Calculated properties

nickel monoboride in #63 by GGA-PBEsol => electron-phonon coupling constant λ 0.226, electron MFP at 300 K 11.62 nm
AuCu3-type ScIn₃ in #221 by GGA-PBEsol (remark: doubtful) => electron-phonon coupling constant λ 0.510
TiNbMoAl in F-43m, on the lattice of TiNbMoRu by GGA-PBEsol (remark: doubtful) => electron-phonon coupling constant λ 0.076, electron MFP at 300 K 28.08 nm
B2 PdCu in Pm-3m by r²SCAN => electron-phonon coupling constant λ 0.096, electron MFP at 300 K 34.92 nm
hexagonal close-packed zirconium, biaxially strained by +1% in the (0001) plane by GGA-PBEsol (remark: doubtful: the k-mesh, or the interpolation on it, may be too coarse) => electron-phonon coupling constant λ 0.678; vs lab value: unstrained Zr (P63/mmc): electron–phonon coupling constant = 0.41 (empirical value)
body-centered tetragonal indium metal, ε_[100] = +2.4%, uniaxial by GGA-PBEsol (remark: doubtful) => electron-phonon coupling constant λ 0.968, electron MFP at 300 K 8.994 nm; vs lab value: unstrained In (fct, I4/mmm): electron–phonon coupling constant = 0.834 (tunnelling spectroscopy)
Ga in Cmce, -0.5% uniaxial strain along [100] by GGA-PBEsol => electron-phonon coupling constant λ 0.425, electron MFP at 300 K 13.12 nm; vs lab value: unstrained Ga (α, Cmce): electron–phonon coupling constant = 0.4 (by McMillan's formula, from measured Tc with mu* = 0.13)
YS in Fm-3m, on the lattice of YSe by GGA-PBEsol (remark: doubtful) => electron-phonon coupling constant λ 2.112, electron MFP at 300 K 1.649 nm
B2 RuZr by r²SCAN => electron-phonon coupling constant λ 0.160, electron MFP at 300 K 35.20 nm
TaTiGe2Si2 in F222 by GGA-PBEsol => electron-phonon coupling constant λ 0.240, electron MFP at 300 K 15.68 nm
TiWMoAl in #216 by r²SCAN (remark: doubtful) => electron-phonon coupling constant λ 1.080, electron MFP at 300 K 1.394 nm
Mo in Im-3m, +4.5% shear strain between [001] and [110] by GGA-PBEsol => electron-phonon coupling constant λ 0.434, electron MFP at 300 K 12.53 nm; vs lab value: unstrained Mo (bcc, Im-3m): electron–phonon coupling constant = 0.41
cubic zirconium(IV) carbide, [110], [001] shear strain component = +2.25% by GGA-PBEsol => electron-phonon coupling constant λ 0.172, electron MFP at 300 K 22.16 nm
metallic silver, [110], [001] shear strain component = +3% by r²SCAN => electron-phonon coupling constant λ 0.140, electron MFP at 300 K 49.40 nm; vs lab value: unstrained Ag (Fm-3m): electron–phonon coupling constant = 0.13 (recommended thermodynamic lambda)
wolfram by r²SCAN => electron-phonon coupling constant λ 0.258, electron MFP at 300 K 19.17 nm; vs lab value: electron–phonon coupling constant = 0.25 (bcc)
rock-salt YSb in Fm-3m by GGA-PBEsol => electron-phonon coupling constant λ 0.110, electron MFP at 300 K 28.97 nm